First-principles data

With r²SCAN, we obtain for Co3 Ni3 S8 (R-3m) a CIELAB lightness L* of 77, a CIE a* of -2, a b* value of 2 and a CIELAB chroma of 3.

Calculations on Al1 Li1 Se4 Si1 (I-4) with GGA-PBEsol yield a formation energy of -0.77 eV/atom.